## tetragonal V5NiPt4 [P4/mmm]
DFT (r2SCAN) results
DOS at the Fermi level: 0.69 per eV per atom

## Mg2InSi [P21/m]
DFT (r2SCAN) results
DOS at the Fermi level: 0.26 per eV per atom

## hexagonal RhNb3Se6 [P6322]
DFT (r2SCAN) results
DOS at the Fermi level: 0.45 per eV per atom

## orthorhombic La2NiBi [Pnma]
r²SCAN+rVV10 results
DOS at the Fermi level: 0.21 per eV per atom

## hexagonal Sr5Ga5Si [P-6m2]
DFT (r2SCAN) results
DOS at the Fermi level: 0.34 per eV per atom

## monoclinic CaY3Pt4 [Pm]
DFT (r2SCAN) results
DOS at the Fermi level: 0.51 per eV per atom

## monoclinic Cs4CuSb2Br12 [C2/m]
r²SCAN+U+rVV10 results
DOS at the Fermi level: 0.15 per eV per atom

## orthorhombic Sc2Ge [Pnma]
DFT (r2SCAN) results
DOS at the Fermi level: 0.42 per eV per atom

## tetragonal ScZrRhZn [P4mm]
DFT (r2SCAN) results
DOS at the Fermi level: 0.64 per eV per atom

## monoclinic Cs3ScU2Se6 [C2/m]
r²SCAN+rVV10 results
DOS at the Fermi level: 0.073 per eV per atom

## orthorhombic NbNi4 [Imma]
DFT (r2SCAN) results
DOS at the Fermi level: 0.39 per eV per atom

## orthorhombic Ag2SnBi [Pbcm]
r²SCAN+rVV10 results
DOS at the Fermi level: 0.35 per eV per atom

## orthorhombic TiRuSb [Pnma]
DFT (r2SCAN) results
DOS at the Fermi level: 0.66 per eV per atom

## monoclinic Ni4CuSb [C2/m]
DFT (r2SCAN) results
DOS at the Fermi level: 0.63 per eV per atom

## rhombohedral YFe3 [R-3m]
DFT (r2SCAN) results
DOS at the Fermi level: 0.58 per eV per atom

## tetragonal Mg3InGa2 [P4/mmm]
DFT (r2SCAN) results
DOS at the Fermi level: 0.34 per eV per atom

## cubic Ce3Ni6Si2 [Im-3m]
DFT (r2SCAN) results
DOS at the Fermi level: 0.94 per eV per atom

## CaY7 [Fm-3m]
DFT (r2SCAN) results
DOS at the Fermi level: 1.00 per eV per atom

## orthorhombic Y3Mg4Rh4 [Immm]
DFT (r2SCAN) results
DOS at the Fermi level: 0.38 per eV per atom

## HfNbS4 [P2/m]
r²SCAN+rVV10 results
DOS at the Fermi level: 0.38 per eV per atom

## tetragonal YAu2Ga2 [P4/nmm]
DFT (r2SCAN) results
DOS at the Fermi level: 0.41 per eV per atom

## orthorhombic CuGa2Al6 [Immm]
DFT (r2SCAN) results
DOS at the Fermi level: 0.26 per eV per atom

## cubic LaMgCuGa [F-43m]
DFT (r2SCAN) results
DOS at the Fermi level: 0.41 per eV per atom

## orthorhombic La3Al3Sn2 [Cmcm]
DFT (r2SCAN) results
DOS at the Fermi level: 0.54 per eV per atom